Simulation summary

Fe$_{2}$Rh$_{8}$Zn$_{2}$Sn$_{3}$Pb (I4/mmm) was studied in DFT-PBEsol, where its cell volume V (Z = 2) equals 476.8 Å³.
Within DFT-r2SCAN, BaIn$_{2}$ (P6$_{3}$/mmc) is found to have a cell volume V of 198.8 Å³, a number of atoms in the cell of 6 and a volume per atom of 33.14 Å³.
Within DFT-HSE06, LaZnAl3 (I-4m2) is found to have a cell volume V of 207.6 Å³, a number of formula units Z of 2 and a volume per atom of 20.76 Å³.
Within MS0, PdAu$_{2}$In (P4/mmm) is found to have a cell volume V (4 atoms) of 67.63 Å³.
beta-LiAl (Fd-3m) was studied in DFT-PBE, where its cell volume V (Z = 8) equals 258.0 Å³.
Within DFT-r2SCAN, NbVCo (Amm2) is found to have a cell volume V (Z = 8) of 334.3 Å³.
La2CuGaS5 (Cmc21) was studied in DFT-r2SCAN, where its cell volume V (Z = 4) equals 782.6 Å³ and its volume per atom equals 21.74 Å³.
Within DFT-PBEsol, LaAuTe$_{2}$ (Pnnm) is found to have a cell volume V of 262.9 Å³ and a number of atoms in the cell of 8.
Within revPBE, Sc$_{6}$BSnSi (P$\bar{6}$) is found to have a cell volume V of 185.1 Å³ and a number of formula units Z of 1.
ordered Cd$_{0.5}$Zn$_{0.5}$O (P3m1) was studied in DFT-r2SCAN, where its cell volume V (4 atoms) equals 51.36 Å³ and its volume per atom equals 12.84 Å³.
Mg$_{2}$SnS$_{4}$ (Pnma) was studied in r2SCAN+rVV10, where its cell volume V equals 604.5 Å³, its number of atoms in the cell equals 28 and its volume per atom equals 21.59 Å³.
W2SiGe (P2/m) was studied in DFT-r2SCAN, where its cell volume V equals 59.72 Å³ and its number of atoms in the cell equals 4.
Within r2SCAN+rVV10, rhombohedral cesium lead trifluoride is found to have a cell volume V (hexagonal axes) of 643.5 Å³ and a number of atoms in the cell of 30.
Within DFT-PBEsol, CsPbBr$_{3}$ (cesium lead tribromide) (P4/mbm) is found to have a cell volume V (10 atoms) of 392.2 Å³.
KAlTe$_{2}$ (P4$_{2}$/m) was studied in DFT-r2SCAN, where its cell volume V equals 388.2 Å³ and its number of atoms in the cell equals 8.
KNa2P (Pmmn) was studied in DFT-PBEsol, where its cell volume V (Z = 2) equals 220.3 Å³.